As1 Fe1 O4 (space group #113) was studied in r2SCAN+U, where its net spin moment equals 0.0 μB/atom.
L12 TiCo3 (space group Pm-3m) was studied in r2SCAN, where its D_calc equals 8.08 g/cc, its atomization energy per atom equals 4.88 eV per atom and its electronic DOS g(E_F) equals 0.85 per eV per atom.
Co2 Nb1 Ru1 (space group #123) was studied in r2SCAN, where its ab-plane ρ × λ equals 7.595 10⁻¹⁶ Ω m² and its ρλ figure of merit for c-axis transport equals 6.724 10⁻¹⁶ Ω m².
Ge1 Mn1 Ti1 (space group #62) was studied in r2SCAN, where its formation energy per atom equals -0.6 eV per atom.